Q: What does DFT-PBEsol give for SrMg2P2O8 (P-3, no. 147)?
A: The volume is 14 Å³/atom.

Task: estimate the DFT-HSE06 result for AgGaSeS (Cc).
Answer: volume 23 Å³/atom

Q: What does DFT-r2SCAN give for Ba2Au7Ga12 (P-3, no. 147)?
A: The volume is 20 Å³/atom.

Task: estimate the r²SCAN+rVV10 result for K2PdBi2 (Cmcm, no. 63).
Answer: volume 33 Å³/atom

Task: estimate the DFT-HSE06 result for Cu2PbGeCl6 (R-3, no. 148) (remark: doubtful: the cell's symmetry or starting geometry may have kept it from a lower structure).
Answer: volume 26 Å³/atom

Q: What does DFT-r2SCAN give for PdRh2Te4 (C2/m, no. 12)?
A: The volume is 23 Å³/atom.

Q: What does DFT-r2SCAN give for LiBaCaCuO4 (Pmm2, no. 25) (2/2 superlattice)?
A: The volume is 13 Å³/atom.

Q: What does MACE-MPA-0 (machine-learned potential) give for Y6In3O2 (I4/mmm, no. 139) (under biaxial strain of +0.8% in the (001) plane)?
A: The volume is 25 Å³/atom.

Task: estimate the DFT-PBEsol result for Sc2SbTe (R-3m, no. 166).
Answer: volume 25 Å³/atom

Task: estimate the rVV10 result for Sb4Se2S (R-3m, no. 166) (under 1.5 GPa pressure).
Answer: volume 28 Å³/atom

Task: estimate the r²SCAN+U result for CeCmZr2O7 (Imma, no. 74).
Answer: volume 14 Å³/atom

Q: What does r²SCAN+rVV10 give for V2OS3 (P-1, no. 2)?
A: The volume is 16 Å³/atom.